Within r2SCAN, calcium lanthanum platinum arsenide (CaLaPt2As2) (P-3m1, #164) is found to have a mean atoms-in-molecules (AIM) basin volume for Ca of 13.6 Å3, a mean atoms-in-molecules (AIM) basin volume for La of 20.9 Å3, a mean atoms-in-molecules (AIM) basin volume for Pt of 25.9 Å3 and a mean atoms-in-molecules (AIM) basin volume for As of 22.8 Å3.

Within r2SCAN, Ni3Pt (P4/mmm) is found to have a mean atoms-in-molecules (AIM) basin volume for Ni of 10.6 Å3 and a mean atoms-in-molecules (AIM) basin volume for Pt of 15.7 Å3.

Within r2SCAN, the Ca-Y-In compound CaY4In5 (P4/mmm, #123) is found to have a mean atoms-in-molecules (AIM) basin volume for Ca of 15.3 Å3, a mean atoms-in-molecules (AIM) basin volume for Y of 18.6 Å3 and a mean atoms-in-molecules (AIM) basin volume for In of 35.7 Å3.

Within r2SCAN, CuSc2SeS3 (R-3m) is found to have a mean atoms-in-molecules (AIM) basin volume for Cu of 14.1 Å3, a mean atoms-in-molecules (AIM) basin volume for Sc of 10.1 Å3, a mean atoms-in-molecules (AIM) basin volume for Se of 30.1 Å3 and a mean atoms-in-molecules (AIM) basin volume for S of 26.8 Å3.

Within r2SCAN+rVV10, RbAtF (I4/mmm) is found to have a mean atoms-in-molecules (AIM) basin volume for Rb of 27.1 Å3, a mean atoms-in-molecules (AIM) basin volume for At of 47.0 Å3 and a mean atoms-in-molecules (AIM) basin volume for F of 18.1 Å3.

holmium vanadium boride (HoVB4) (Pbam, #55) was studied in r2SCAN, where its mean atoms-in-molecules (AIM) basin volume for Ho equals 13.2 Å3, its mean atoms-in-molecules (AIM) basin volume for V equals 9.1 Å3 and its mean atoms-in-molecules (AIM) basin volume for B equals 9.3 Å3.

K3PuNb2O9 (P-3m1) was studied in r2SCAN+U, where its mean atoms-in-molecules (AIM) basin volume for K equals 16.4 Å3, its mean atoms-in-molecules (AIM) basin volume for Pu equals 14.4 Å3, its mean atoms-in-molecules (AIM) basin volume for Nb equals 9.0 Å3 and its mean atoms-in-molecules (AIM) basin volume for O equals 13.7 Å3.

lanthanum nickel hydride (LaNi5H7) (P63mc, #186) was studied in r2SCAN, where its mean atoms-in-molecules (AIM) basin volume for La equals 19.3 Å3, its mean atoms-in-molecules (AIM) basin volume for Ni equals 11.5 Å3 and its mean atoms-in-molecules (AIM) basin volume for H equals 4.2 Å3.

calcium gold phosphide (Ca2AuP) (R-3m, #166) was studied in r2SCAN+rVV10, where its mean atoms-in-molecules (AIM) basin volume for Ca equals 14.1 Å3, its mean atoms-in-molecules (AIM) basin volume for Au equals 39.2 Å3 and its mean atoms-in-molecules (AIM) basin volume for P equals 37.1 Å3.

Y5CuBi3 (P-62m) was studied in r2SCAN+rVV10, where its mean atoms-in-molecules (AIM) basin volume for Y equals 18.3 Å3, its mean atoms-in-molecules (AIM) basin volume for Cu equals 23.8 Å3 and its mean atoms-in-molecules (AIM) basin volume for Bi equals 40.8 Å3.

C4H5N3O4S (P21/c, #14) was studied in r2SCAN+rVV10, where its mean atoms-in-molecules (AIM) basin volume for C equals 6.2 Å3, its mean atoms-in-molecules (AIM) basin volume for H equals 2.6 Å3, its mean atoms-in-molecules (AIM) basin volume for O equals 16.2 Å3, its mean atoms-in-molecules (AIM) basin volume for N equals 14.3 Å3 and its mean atoms-in-molecules (AIM) basin volume for S equals 21.8 Å3.

Within r2SCAN+rVV10, Rb4Np3PuSe8 (R-3m) is found to have a mean atoms-in-molecules (AIM) basin volume for Rb of 28.6 Å3, a mean atoms-in-molecules (AIM) basin volume for Np of 22.5 Å3, a mean atoms-in-molecules (AIM) basin volume for Pu of 22.2 Å3 and a mean atoms-in-molecules (AIM) basin volume for Se of 38.4 Å3.